Calculated properties

We ran r2SCAN on NbIrPd (Cmcm) and found that its absorption cross section per unit volume of a small sphere in water from 400 to 700 nm is 7.2 μm²/μm³ and its absorption cross section per unit volume of a small sphere in water from 700 to 1350 nm is 3.6 μm²/μm³. When Y₅Rh₂Au₂ (Cmce) is calculated with r2SCAN, the absorption cross section per unit volume of a small sphere in water from 400 to 700 nm is 18 μm²/μm³ and the absorption cross section per unit volume of a small sphere in water from 700 to 1350 nm is 5.3 μm²/μm³. When Yb3Cu6Sn5 (Immm) is calculated with r2SCAN, the absorption cross section per unit volume of a small sphere in water from 400 to 700 nm is 16 μm²/μm³ and the absorption cross section per unit volume of a small sphere in water from 700 to 1350 nm is 5.6 μm²/μm³. We ran r2SCAN on Nb₁₀Si₆B (P3̄1m) and found that its absorption cross section per unit volume of a small sphere in water from 400 to 700 nm is 13 μm²/μm³ and its absorption cross section per unit volume of a small sphere in water from 700 to 1350 nm is 4.4 μm²/μm³.